Formula; Space group; System; Method; Result
monoclinic Li3Tl2Br5; C2/m, monoclinic; -0.5% biaxial strain parallel to (001); r2SCAN; "lowest optical phonon frequency at Γ (imaginary shown as negative) 29.17 1/cm; relative permittivity εr (electronic contribution, averaged over directions) 3.699; polarization-averaged long-wavelength refractive index 1.923"
Co2Si; P63/mmc; -; r2SCAN; lowest optical phonon frequency at Γ (imaginary shown as negative) 54.77 1/cm
orthorhombic CSe; Pnma, orthorhombic; P = 0.5 GPa; r²SCAN+D3(BJ); lowest optical phonon frequency at Γ (imaginary shown as negative) -29.01 1/cm
rhombohedral InAl4P4As; R3m, rhombohedral; -; PBEsol; lowest optical phonon frequency at Γ (imaginary shown as negative) 48.05 1/cm
monoclinic Na2AcLuSe4; P2/m, monoclinic; -; SevenNet-0 (machine-learned potential); lowest optical phonon frequency at Γ (imaginary shown as negative) 48.31 1/cm
InSbGeSe4; R3m; -; r²SCAN+rVV10; lowest optical phonon frequency at Γ (imaginary shown as negative) 16.75 1/cm
cubic GeF4; I-43m, cubic; P = 6 GPa; PBEsol+D3(BJ); lowest optical phonon frequency at Γ (imaginary shown as negative) 138.4 1/cm
hexagonal NbAg2; P6/mmm, hexagonal; P = 12 GPa; PBEsol; lowest optical phonon frequency at Γ (imaginary shown as negative) 62.57 1/cm
LaTi2Ga2; I4/mmm; on the lattice of LaSc2Ga2; PBEsol; lowest optical phonon frequency at Γ (imaginary shown as negative) 96.55 1/cm
rhombohedral CdHgSeTe; R3m, rhombohedral; -; Stillinger-Weber (force field); lowest optical phonon frequency at Γ (imaginary shown as negative) 32.92 1/cm
CrSi2-type TaGe2; -; P = 20 GPa; HSE12s; lowest optical phonon frequency at Γ (imaginary shown as negative) 78.69 1/cm
cubic Sr2AuP; Fm-3m, cubic; -; PET-OMat-S (machine-learned potential); "lowest optical phonon frequency at Γ (imaginary shown as negative) 70.32 1/cm; direction-averaged lattice contribution to the thermal conductivity at room temperature 1.216 W/m-K; mean κ_lat of the monoisotopic crystal at room temperature 1.217 W/m-K"
cubic NbNiCuIn; F-43m, cubic; in the HfNiCuIn lattice; PBEsol; lowest optical phonon frequency at Γ (imaginary shown as negative) 119.3 1/cm
MoRu2Al; P4/mmm; -; PBEsol; lowest optical phonon frequency at Γ (imaginary shown as negative) 176.3 1/cm
hexagonal Hf2Mn3Fe; P6_3/mmc, hexagonal; -; PET-OMat-S (machine-learned potential); lowest optical phonon frequency at Γ (imaginary shown as negative) 75.65 1/cm
orthorhombic Cd4SnTe5; Immm, orthorhombic; -; r2SCAN; lowest optical phonon frequency at Γ (imaginary shown as negative) 38.26 1/cm
tetragonal Sr2MgZn; P4/mmm, tetragonal; +1.12% shear deformation between [100] and [001]; r2SCAN; lowest optical phonon frequency at Γ (imaginary shown as negative) 78.10 1/cm
GeBi2Se4; R-3m; at 1.5 GPa; r²SCAN+rVV10; lowest optical phonon frequency at Γ (imaginary shown as negative) 34.69 1/cm
rhombohedral AlBN2; R3m, rhombohedral; -; PBEsol; "lowest optical phonon frequency at Γ (imaginary shown as negative) 302.0 1/cm; relative permittivity εr (electronic contribution, averaged over directions) 4.834; polarization-averaged long-wavelength refractive index 2.199; optical anisotropy Δn (ne − no) -0.013"
tetragonal AgCu2SbTe4; I-42m, tetragonal; (110) plane strained biaxially by +1.5%, remaining dimensions unchanged; PBEsol; lowest optical phonon frequency at Γ (imaginary shown as negative) 42.56 1/cm
CoPdCu2N; P4/mmm; -1.5% biaxial strain in the (001) plane; PBEsol; lowest optical phonon frequency at Γ (imaginary shown as negative) 130.1 1/cm
monoclinic Mg2ZrO4; C2/m, monoclinic; -; SevenNet-0 (machine-learned potential); lowest optical phonon frequency at Γ (imaginary shown as negative) 127.9 1/cm
monoclinic Cd3PClI2; Pm, monoclinic; -; r2SCAN; "lowest optical phonon frequency at Γ (imaginary shown as negative) 25.64 1/cm; relative permittivity εr (electronic contribution, averaged over directions) 4.674; polarization-averaged long-wavelength refractive index 2.162"
Ga3Al2P3Sb2; Imm2; -1% biaxial strain in the (001) plane; PET-OMat-S (machine-learned potential); lowest optical phonon frequency at Γ (imaginary shown as negative) 48.16 1/cm